1. Al2InN3 (space group Cmc2_1): r2SCAN unit cell volume 284.7 Å³, number of formula units Z 4, volume per atom 11.86 Å³
2. Pt12Ga3Sb (space group P4/mmm): r2SCAN cell volume (16 atoms) 245.4 Å³
3. CsKTe (space group F-43m): r2SCAN unit cell volume (Z = 4) 645.1 Å³
4. ordered Sn0.8Ge0.2Te (space group R-3m): PBEsol cell volume V (hexagonal axes, 30 atoms) 898.6 Å³